AMSET without the carriers' screening of phonons (r2SCAN's bands fitted to HSE06's, with spin-orbit coupling) run on AgMg2AlSe4 [I-42m] finished: μ_n at 600 K from AMSET = 88 cm2/V·s, (S²σ)_max (n-type, T = 600 K, AMSET) = 3.8 μW/(cm K²), n-type Seebeck coefficient S (10¹⁹ cm⁻³, 600 K, AMSET) = -188 μV K⁻¹, maximum n-type thermoelectric figure of merit at 600 K for an assumed κ_L = 0.19, electron mobility μ_e at 600 K along the second-highest-mobility axis (AMSET) = 87 cm2/V·s, intrinsic electron–polar-phonon scattering rate at 600 K = 90.8 per ps
AMSET without the carriers' screening of phonons (r2SCAN's bands fitted to HSE06's, with spin-orbit coupling) run on RbNbSe3 [P212121], temperature: 600, bands: hse06, carriers: electrons, doping: 19 finished: μ_n at 600 K from AMSET = 3 cm2/V·s, electron mobility μ_e at 600 K along the second-highest-mobility axis (AMSET) = 1 cm2/V·s, polar optical phonon (POP) fraction of intrinsic electron scattering at 600 K = 95 %, intrinsic electron–polar-phonon scattering rate at 600 K = 426.0 per ps, AMSET-calculated mobility at 600 K for an electron concentration of 10¹⁹ cm⁻³ = 3 cm2/V·s, n-type electrical conductivity from AMSET at a carrier density of 10¹⁹ cm⁻³ and T = 600 K = 5 S/cm